Calculations on SrCaO2 (R-3m) (temperature: 600, bands: hse06, doping: 21) with Boltzmann transport with scattering in proportion to the density of states (r2SCAN's bands fitted to HSE06's, with spin-orbit coupling) yield a thermoelectric power for 10²¹ electrons/cm³ at 600 K assuming a relaxation time inversely proportional to the density of states of -47 uV/K and a p-type Seebeck coefficient S (p = 10²¹ cm⁻³, T = 600 K, τ⁻¹ ∝ DOS) of 117 uV/K.